Calculated properties

crystal & space group & method & static powder SHG coefficient [pm/V] & maximum static nonlinear optical coefficient d over all directions for parallel polarisations [pm/V] \\
\hline
triclinic CsLiBe2I3Cl3 & P1 & r2SCAN, static, by perturbation theory & 1.63 & 3.20 \\